First-principles data

RbNbV<sub>2</sub>O<sub>8</sub> in Pnma, No. 62 | r²SCAN | energy above the convex hull 0.0 meV per atom | cohesive energy 5.93 eV/atom | ρ 3.58 g/cm^3
Ti<sub>3</sub>S<sub>3</sub>Se<sub>2</sub>Te in R3, No. 146, +3.6% axial strain in the [0001] direction | rVV10 | lowest zone-centre optic mode frequency (negative when imaginary) 92.36 cm^-1
RbCd<sub>2</sub>InCl<sub>6</sub> in C2/c, No. 15 | r²SCAN+rVV10 | energy above the convex hull 78 meV per atom | cohesive energy 2.87 eV/atom | ρ 3.67 g/cm^3
BeCd<sub>3</sub>S<sub>2</sub>Te<sub>2</sub> in Cm, No. 8 | GGA-PBEsol | E<sub>form</sub> -0.48 eV/atom
HfTi<sub>6</sub>Sn in Amm2, No. 38 | r²SCAN | orbital-resolved DOS at E<sub>F</sub> for Hf 5d (eV⁻¹ per Hf atom) 0.61 | orbital-resolved DOS at E<sub>F</sub> for Ti 3d (eV⁻¹ per Ti atom) 0.75 | orbital-resolved DOS at E<sub>F</sub> for Sn 5s (eV⁻¹ per Sn atom) 0.016 | orbital-resolved DOS at E<sub>F</sub> for Sn 5p (eV⁻¹ per Sn atom) 0.13
gallium tantalate in Pna2<sub>1</sub>, No. 33 | r²SCAN | Ta quadrupolar coupling constant C<sub>Q</sub> (absolute value) 1600 MHz | highest ν<sub>NQR</sub>(Ta) 331 MHz
LiTl<sub>2</sub>U<sub>2</sub>S<sub>6</sub> in C2/m, No. 12 | r²SCAN+rVV10 | principal EFG component V<sub>zz</sub> at the Li site -0.06 ×10²¹ V/m² | asymmetry parameter of the electric field gradient at Li 0.48 | Li quadrupolar coupling constant C<sub>Q</sub> (absolute value) 0.054 MHz | highest ν<sub>NQR</sub>(Li) 0.028 MHz | principal EFG component V<sub>zz</sub> at the Tl site -7.38 ×10²¹ V/m² | asymmetry parameter of the electric field gradient at Tl 0.11
a-Si<sub>0.58</sub>H<sub>0.42</sub> (2.048 g/cc) | r²SCAN+rVV10 (remark: a learned potential made the glass; this method failed its lab check; its conductivities tend to be low) | harmonic (Allen-Feldman) thermal conductivity at 100 K 0.326 W m-1 K-1 | harmonic (Allen-Feldman) thermal conductivity at 150 K 0.411 W m-1 K-1 | harmonic (Allen-Feldman) thermal conductivity at 200 K 0.466 W m-1 K-1 | harmonic (Allen-Feldman) thermal conductivity at 250 K 0.504 W m-1 K-1 | harmonic (Allen-Feldman) thermal conductivity at 400 K 0.561 W m-1 K-1 | harmonic (Allen-Feldman) thermal conductivity at 500 K 0.579 W m-1 K-1
Cs2UCl4F2 in P-1, no. 2 | r²SCAN+U | splitting between the top valence band and the next same-spin band 0.13 eV | separation of the valence-band edges of the two spin channels 1.82 eV
La2Ni4Ga3Sn in P-4m2 | r²SCAN | imaginary dielectric function ε<sub>2</sub> (interband only) at 0.5 eV 88 | imaginary dielectric function ε<sub>2</sub> (interband only) at 0.75 eV 58 | imaginary dielectric function ε<sub>2</sub> (interband only) at 1 eV 38 | imaginary dielectric function ε<sub>2</sub> (interband only) at 1.25 eV 22 | imaginary dielectric function ε<sub>2</sub> (interband only) at 1.5 eV 20 | imaginary dielectric function ε<sub>2</sub> (interband only) at 2 eV 15
CaMgS<sub>2</sub> in P4/mmm, No. 123 | LDA | m<sub>h</sub>* (harmonic average over directions) 0.433 m₀
RhCo in C2/m, No. 12 | GGA-PBEsol | average volume per atom 12.0 A^3/atom
Ba3Zr2TiO9 in P-3m1 | r²SCAN | band gap pressure coefficient 18.9 meV/GPa | theoretical hydrostatic deformation potential of the gap (dE_g/dlnV) -3.19 eV | theoretical volume deformation potential of the minimum direct band gap -3.53 eV | modulus of hydrostatic compression 168 GPa
Li<sub>2</sub>RhAl in F-43m, No. 216 | r²SCAN | ⟨V<sub>Bader</sub>⟩(Li) 3.2 Å3 | ⟨V<sub>Bader</sub>⟩(Rh) 34.5 Å3 | ⟨V<sub>Bader</sub>⟩(Al) 12.0 Å3
ferric titanate in C2/c, No. 15 | r²SCAN+U | largest sphere-integrated spin magnetic moment 3.84 μ_B | relative energy of the lowest-lying non-altermagnetic spin structure (lowest altermagnet taken as zero) -18 meV per magnetic atom
NaCeCuCl<sub>6</sub> in C2/c, No. 15 | r²SCAN+rVV10 | principal EFG component V<sub>zz</sub> at the Na site -0.51 ×10²¹ V/m² | asymmetry parameter of the electric field gradient at Na 0.26 | Na quadrupolar coupling constant C<sub>Q</sub> (absolute value) 1.29 MHz | highest ν<sub>NQR</sub>(Na) 0.653 MHz | principal EFG component V<sub>zz</sub> at the Cu site -11.9 ×10²¹ V/m² | asymmetry parameter of the electric field gradient at Cu 0.05
Zr<sub>3</sub>CP in Cmcm, No. 63 | r²SCAN | modulus of elasticity in shear 104 GPa | Young's modulus (Y) 259 GPa | Poisson's ratio 0.24 | ρ 6.31 g/cm^3 | modulus of hydrostatic compression 164 GPa | A<sub>U</sub> 0.30
BaSi<sub>7</sub>P<sub>10</sub> in P1, No. 1 | r²SCAN | frequency of the most intense IR-active phonon 503 cm^-1 | IR intensity of the most intense mode 1029 km/mol | total infrared absorption intensity 7073 km/mol | highest longitudinal-optic (LO) polar mode frequency 535 cm^-1
LaCu<sub>4</sub>Ga in Cmmm, No. 65 | r²SCAN | unscreened Drude plasma energy 5.05 eV | minimum Drude plasma frequency over polarization directions 4.31 eV | lowest bulk plasmon energy 12.31 eV | localized surface plasmon resonance quality factor −ε<sub>1</sub>/ε<sub>2</sub> at 633 nm 1.0 | solar absorptance of an opaque sample 33 % | VLT (10 nm film) 42 %
Sr<sub>6</sub>AlRu<sub>2</sub>O<sub>12</sub> in C2/m, No. 12 | r²SCAN | phonon free energy F<sub>ph</sub>(50 K) 56 meV per atom | phonon free energy F<sub>ph</sub>(100 K) 54 meV per atom | phonon free energy F<sub>ph</sub>(200 K) 43 meV per atom | phonon free energy F<sub>ph</sub>(298 K) 24 meV per atom | phonon free energy F<sub>ph</sub>(600 K) -74 meV per atom | phonon free energy F<sub>ph</sub>(1000 K) -260 meV per atom
TiHTeI in R3m | r²SCAN+rVV10 | E<sub>exfol</sub> 21.6 meV Å⁻² | exfoliation energy 61 meV per atom | ΔV<sub>vac</sub> across the monolayer 0.98 eV | single-layer thickness (outermost atoms, center to center) 3.84 Å
Mn<sub>8</sub>CoNi<sub>3</sub>Al<sub>4</sub> in P-43m, No. 215 | PET-OMat-S (machine-learned potential) | average volume per atom 12.0 A^3/atom
Ga<sub>4</sub>As<sub>3</sub>N in P-43m, No. 215, V<sub>As</sub><sup>0</sup>, arsenic chemical potential at its upper limit | r²SCAN | unrelaxed defect formation energy 2.86 eV
apatite-type barium chloroarsenate | r²SCAN | effective mass of electrons in the (001) plane 0.45 m₀ | electron effective mass m<sub>e</sub>* along the c direction 0.51 m₀
Tl<sub>2</sub>HgMnCl<sub>6</sub> in C2/m, No. 12 | r²SCAN+U+rVV10 | avg. Bader charge (Tl) 0.78 e | avg. Bader charge (Hg) 0.97 e | avg. Bader charge (Mn) 1.47 e | avg. Bader charge (Cl) -0.67 e
Ba<sub>4</sub>Bi<sub>3</sub> in I-43d, No. 220 | r²SCAN | ħω_p 1.6 eV | rms electron speed at E<sub>F</sub> 0.19 ×10⁶ m/s | spin-summed density of states at the Fermi energy 1.21 per eV per atom | EPC constant λ 0.43 | electron–phonon transport coupling constant λ<sub>tr</sub> 0.45 | λ<sub>tr</sub>-weighted median phonon energy 6.5 meV
bilayer with GaTe on top of MoTe<sub>2</sub> | r²SCAN+rVV10 with HSE06 band edges (remark: this method failed a lab check: barrier for holes) | hole barrier from MoTe<sub>2</sub> into GaTe 0.553 eV
La<sub>2</sub>CoInSn in P4/mmm, No. 123 | r²SCAN | lightness (L*) 77 | a* coordinate in CIELAB color space -3 | CIE b* -1 | colour coordinate C* (CIELAB) 3
Al2Te5 in C2/m, (20-1) surface, ending in Te over Te and Al, from the bulk band edges | r²SCAN+rVV10 | surface IP 4.98 eV
rhodium triantimonide in Im-3, No. 204, electron transport | r²SCAN with spin–orbit coupling (remark: The undoped crystal's own electrons and holes change the coefficient by 10 μV/K or more up to 10¹⁹ per cm³ at 300 K, up to 10²⁰ at 600 K and up to 10²⁰ at 900 K, and the second set's often at heavier doping and lower temperature too. Those values, of which some even have their sign reversed, hang on the gap, and on giving electrons and holes the same relaxation time. HSE06 gives these bands a gap of 0.09 eV) | 900 K Seebeck coefficient when doped to 1e+18 carriers per cubic centimeter 32 μV K⁻¹ | 900 K Seebeck coefficient when doped to 1e+19 carriers per cubic centimeter 4 μV K⁻¹ | 900 K Seebeck coefficient when doped to 1e+20 carriers per cubic centimeter -194 μV K⁻¹ | 900 K Seebeck coefficient when doped to 1e+21 carriers per cubic centimeter -153 μV K⁻¹
YIrF<sub>6</sub> in R-3, No. 148, H<sub>i</sub>, in the growth limit that most favours this defect | r²SCAN with HSE06 band edges | formation energy in the +1 charge state with the Fermi level at the valence band maximum 0.56 eV | formation energy in the 0 charge state with the Fermi level at the valence band maximum 2.70 eV | formation energy in the -1 charge state with the Fermi level at the valence band maximum 3.66 eV
Gd<sub>3</sub>SbO<sub>3</sub> in C2/m, No. 12, at T = 600 K | r²SCAN | cubic-to-harmonic force ratio in percent at classical thermal displacements 24 | four-phonon percentage of the total scattering rate of heat-carrying phonons 18 | percentage of lattice thermal conductivity from wave-like tunnelling 23